We ran MACE-MPA-0 (machine-learned potential) on CoPd in P6̄m2 and found that its unit cell volume is 26.89 Å³, its number of formula units Z is 1 and its volume per atom is 13.45 Å³. When CsGaF3 in Fm-3m is calculated with r²SCAN+rVV10, the cell volume V (40 atoms) is 699.2 Å³. We ran PET-MAD-S 1.6+D3(BJ) (machine-learned potential) on WAsBr in P6₃mc and found that its volume of the conventional unit cell is 124.9 Å³, its number of atoms in the cell is 6 and its volume per atom is 20.82 Å³. When La₂OS₂ in Ibam is calculated with SCAN+rVV10, the unit cell volume (20 atoms) is 445.1 Å³. When AgY₂Sc in P4/mmm is calculated with r2SCAN, the volume of the conventional unit cell is 106.4 Å³ and the number of atoms in the cell is 4. We ran LDA on NbW3O8 in C222 and found that its unit cell volume (24 atoms) is 256.8 Å³ and its volume per atom is 10.70 Å³. When Sr₆SnSiO₂ in P4/mmm is calculated with SevenNet-l3i5 (machine-learned potential), the unit cell volume is 269.7 Å³ and the number of formula units Z is 1. We ran SevenNet-0 (machine-learned potential) on Lu₆As₃Sb₂Bi in C2/m and found that its unit cell volume is 616.7 Å³ and its number of atoms in the cell is 24. When SmAsSe in P4/nmm is calculated with r2SCAN, the unit cell volume is 139.9 Å³, the number of atoms in the cell is 6 and the volume per atom is 23.31 Å³. When Mg2RhAl in P4mm is calculated with r2SCAN, the unit cell volume is 68.56 Å³ and the number of atoms in the cell is 4. We ran SevenNet-l3i5 (machine-learned potential) on Fe₂CoNi in Fm3̄m and found that its unit cell volume (16 atoms) is 172.0 Å³ and its volume per atom is 10.75 Å³. We ran PET-OMat-S (machine-learned potential) on Ga2AlSbAs2 in Cm and found that its cell volume V is 308.3 Å³ and its number of atoms in the cell is 12. We ran vdW-DF3-opt2 on Cs₂AgBiBr₆ double perovskite and found that its unit-cell volume (Z = 4) is 1423 Å³. When EuGd2O4 in Fd-3m is calculated with r2SCAN, the unit cell volume (56 atoms) is 959.3 Å³ and the volume per atom is 17.13 Å³. When Sc2PC in R-3m is calculated with PBEsol, the unit cell volume (hexagonal axes, Z = 3) is 180.7 Å³. We ran r²SCAN+rVV10 on SnGeSeTe in R3m and found that its unit cell volume (hexagonal axes) is 653.4 Å³ and its number of formula units Z is 6.